Computed values

## MgGeBi2 [I-42d]
TASK results
remark: doubtful: so small a gap may close between the k-points
calculated band gap: 0.03 eV

## InZn2La2(100) surface [P4/mbm], 7.2 Å film
PBEsol results
work function φ: 2.83 eV

## C3H6N10O3 [P1], at 2 GPa
r2SCAN+D3(BJ) results
calculated band gap: 1.27 eV

## zinc-blende SiGe [F-43m], As on Si's site next to B on Si's site, an ordered alloy
HSE06 results
remark: As_Si–B_Si(0) can rearrange into a lower defect; B_Si(-1) can rearrange into a lower defect
pairing energy ((As_Si–B_Si)[0] from As_Si[+] + B_Si[−], energy released on pairing): 0.33 eV

## alpha-PbO2-type GeO2
LDA results
calculated minimum direct band gap: 2.049 eV
measured: GeO2 (rutile, P42/mnm): band gap = 4.68 eV

## BaLi4(0001) surface [P6_3/mmc], Li-terminated, with 3 Li beneath and, on the other side, terminated by 3 Li, with Li beneath
r2SCAN results
γ_avg: 0.46 J m⁻²
directionally averaged mean tensile surface stress f: 0.1 N/m

## HfFeCoGa [F-43m]
HSE06 results
calculated band gap: 0.00 eV

## Mo3GeSi5 [I4mm], +2% biaxial strain in the (110) plane
PBEsol+DMFT results
largest long-lived d-shell local moment in the paramagnetic state: 0.059 Bohr magnetons
largest instantaneous d-shell moment m_inst: 1.693 Bohr magnetons
mass enhancement m*/m: 1.058